Hf3SiN (space group Cmcm), (110) surface, 6.4 Å film by DFT (PBEsol) → work function 3.55 eV
Zn3Pd2Ni (space group P4/mmm), (100) facet, NiPd2 termination above 3 Zn by r2SCAN meta-GGA → work function 4.42 eV